{"formula": "BaZnTi2O6", "sg": "C2/c", "xc": "DFT (r2SCAN)", "average Bader volume of Ba [Å^3]": 25.3, "average Bader volume of Zn [Å^3]": 11.7, "average Bader volume of Ti [Å^3]": 7.9, "average Bader volume of O [Å^3]": 16.7}
{"formula": "ordered Y2AgGa0.5Al0.5", "sg": "R-3m", "xc": "DFT (r2SCAN)", "average Bader volume of Y [Å^3]": 17.3, "average Bader volume of Ag [Å^3]": 29.1, "average Bader volume of Ga [Å^3]": 32.0, "average Bader volume of Al [Å^3]": 30.6}
{"formula": "C17H13Cl2NO4", "sg": "P-1", "xc": "r2SCAN+rVV10", "average Bader volume of C [Å^3]": 9.4, "average Bader volume of H [Å^3]": 6.1, "average Bader volume of O [Å^3]": 15.2, "average Bader volume of N [Å^3]": 15.0, "average Bader volume of Cl [Å^3]": 30.5}
{"formula": "Ba6Ag2O", "sg": "P21/c", "xc": "DFT (r2SCAN)", "average Bader volume of Ba [Å^3]": 39.8, "average Bader volume of Ag [Å^3]": 51.7, "average Bader volume of O [Å^3]": 18.0}
{"formula": "La6Ru3Ag", "sg": "P2_1/m", "xc": "DFT (r2SCAN)", "average Bader volume of La [Å^3]": 26.8, "average Bader volume of Ru [Å^3]": 31.8, "average Bader volume of Ag [Å^3]": 35.5}
{"formula": "AuRhCl4", "sg": "C2/c", "xc": "r2SCAN+rVV10", "average Bader volume of Au [Å^3]": 31.7, "average Bader volume of Rh [Å^3]": 13.2, "average Bader volume of Cl [Å^3]": 26.4}
{"formula": "NaHSO4·H2O", "sg": "Cc", "xc": "DFT (r2SCAN)", "average Bader volume of Na [Å^3]": 8.6, "average Bader volume of H [Å^3]": 1.8, "average Bader volume of S [Å^3]": 3.7, "average Bader volume of O [Å^3]": 17.6}
{"formula": "CaHfBr6", "sg": "P-31m", "xc": "r2SCAN+rVV10", "average Bader volume of Ca [Å^3]": 14.0, "average Bader volume of Hf [Å^3]": 12.4, "average Bader volume of Br [Å^3]": 39.6}
{"formula": "K2VO2F3", "sg": "Pnma", "xc": "DFT (r2SCAN)", "average Bader volume of K [Å^3]": 18.3, "average Bader volume of V [Å^3]": 6.5, "average Bader volume of O [Å^3]": 16.1, "average Bader volume of F [Å^3]": 13.8}
{"formula": "CrMnP", "sg": "Pnma", "xc": "DFT (r2SCAN)", "average Bader volume of Cr [Å^3]": 10.1, "average Bader volume of Mn [Å^3]": 10.3, "average Bader volume of P [Å^3]": 15.4}
{"formula": "Sr2CuAuAl4", "sg": "Amm2", "xc": "DFT (r2SCAN)", "average Bader volume of Sr [Å^3]": 20.6, "average Bader volume of Cu [Å^3]": 27.2, "average Bader volume of Au [Å^3]": 37.4, "average Bader volume of Al [Å^3]": 18.4}
{"formula": "yttrium francisite (YCu3O2(SeO3)2Cl)", "xc": "r2SCAN+U", "average Bader volume of Y [Å^3]": 12.5, "average Bader volume of Cu [Å^3]": 10.5, "average Bader volume of Se [Å^3]": 15.2, "average Bader volume of Cl [Å^3]": 30.3, "average Bader volume of O [Å^3]": 13.0}
{"formula": "Sc6Bi2As", "sg": "P-62m", "xc": "DFT (r2SCAN)", "average Bader volume of Sc [Å^3]": 15.2, "average Bader volume of Bi [Å^3]": 40.8, "average Bader volume of As [Å^3]": 33.5}
{"formula": "La4Co4Ga", "sg": "C2/m", "xc": "DFT (r2SCAN)", "average Bader volume of La [Å^3]": 24.9, "average Bader volume of Co [Å^3]": 19.6, "average Bader volume of Ga [Å^3]": 21.2}
{"formula": "C16H12Br2N4O", "sg": "Fdd2", "xc": "r2SCAN+rVV10", "average Bader volume of C [Å^3]": 10.1, "average Bader volume of H [Å^3]": 5.4, "average Bader volume of O [Å^3]": 19.9, "average Bader volume of N [Å^3]": 14.4, "average Bader volume of Br [Å^3]": 32.2}
{"formula": "Sc4Ag3In", "sg": "R-3m", "xc": "DFT (r2SCAN)", "average Bader volume of Sc [Å^3]": 12.4, "average Bader volume of Ag [Å^3]": 28.2, "average Bader volume of In [Å^3]": 30.5}
{"formula": "K2Co3(SO4)3(OH)2·2H2O", "sg": "Cmc2_1", "xc": "r2SCAN+U", "average Bader volume of K [Å^3]": 20.0, "average Bader volume of Co [Å^3]": 9.5, "average Bader volume of H [Å^3]": 1.9, "average Bader volume of S [Å^3]": 3.4, "average Bader volume of O [Å^3]": 14.9}
{"formula": "Sc2PdAl3", "sg": "P63/mmc", "xc": "DFT (r2SCAN)", "average Bader volume of Sc [Å^3]": 12.4, "average Bader volume of Pd [Å^3]": 30.5, "average Bader volume of Al [Å^3]": 16.5}
{"formula": "TlYbInTe3", "sg": "Cmcm", "xc": "r2SCAN+rVV10", "average Bader volume of Tl [Å^3]": 31.8, "average Bader volume of Yb [Å^3]": 17.8, "average Bader volume of In [Å^3]": 22.2, "average Bader volume of Te [Å^3]": 42.9}
{"formula": "Ba8IrAg2Au", "sg": "P2/m", "xc": "DFT (r2SCAN)", "average Bader volume of Ba [Å^3]": 45.1, "average Bader volume of Ir [Å^3]": 50.2, "average Bader volume of Ag [Å^3]": 56.7, "average Bader volume of Au [Å^3]": 55.8}
{"formula": "Co3NiAl4", "sg": "P4/mmm", "xc": "DFT (r2SCAN)", "average Bader volume of Co [Å^3]": 18.0, "average Bader volume of Ni [Å^3]": 17.3, "average Bader volume of Al [Å^3]": 5.2}
{"formula": "anorpiment (As2S3)", "xc": "r2SCAN+rVV10", "average Bader volume of As [Å^3]": 20.9, "average Bader volume of S [Å^3]": 27.3}
{"formula": "AgAl2OCl5", "sg": "Pbca", "xc": "DFT (r2SCAN)", "average Bader volume of Ag [Å^3]": 22.2, "average Bader volume of Al [Å^3]": 4.2, "average Bader volume of O [Å^3]": 18.4, "average Bader volume of Cl [Å^3]": 34.6}
{"formula": "La2Mg16In", "sg": "R3m", "xc": "DFT (r2SCAN)", "average Bader volume of La [Å^3]": 30.5, "average Bader volume of Mg [Å^3]": 14.9, "average Bader volume of In [Å^3]": 46.6}
{"formula": "Ca5Sn2Te2", "sg": "Cmce", "xc": "r2SCAN+rVV10", "average Bader volume of Ca [Å^3]": 15.6, "average Bader volume of Sn [Å^3]": 46.8, "average Bader volume of Te [Å^3]": 50.5}
{"formula": "YMgZr2N", "sg": "P4/mmm", "xc": "DFT (r2SCAN)", "average Bader volume of Y [Å^3]": 17.9, "average Bader volume of Mg [Å^3]": 9.5, "average Bader volume of Zr [Å^3]": 28.8, "average Bader volume of N [Å^3]": 14.2}
{"formula": "CaZn2Ga6", "sg": "P4/mmm", "xc": "DFT (r2SCAN)", "average Bader volume of Ca [Å^3]": 14.6, "average Bader volume of Zn [Å^3]": 19.8, "average Bader volume of Ga [Å^3]": 18.6}
{"formula": "NiAlTeO6", "sg": "P4_2nm", "xc": "r2SCAN+U", "average Bader volume of Ni [Å^3]": 7.4, "average Bader volume of Al [Å^3]": 3.2, "average Bader volume of Te [Å^3]": 8.4, "average Bader volume of O [Å^3]": 11.7}
{"formula": "K2RuO3", "sg": "P63/m", "xc": "DFT (r2SCAN)", "average Bader volume of K [Å^3]": 21.3, "average Bader volume of Ru [Å^3]": 23.9, "average Bader volume of O [Å^3]": 20.1}
{"formula": "URh2Si2", "sg": "I4/mmm", "xc": "DFT (r2SCAN)", "average Bader volume of U [Å^3]": 19.9, "average Bader volume of Rh [Å^3]": 17.8, "average Bader volume of Si [Å^3]": 13.4}
{"formula": "Mo2S3", "sg": "P2_1/m", "xc": "DFT (r2SCAN)", "average Bader volume of Mo [Å^3]": 12.9, "average Bader volume of S [Å^3]": 19.2}
{"formula": "LaNiAu2", "sg": "Cmcm", "xc": "DFT (r2SCAN)", "average Bader volume of La [Å^3]": 20.3, "average Bader volume of Ni [Å^3]": 13.1, "average Bader volume of Au [Å^3]": 22.7}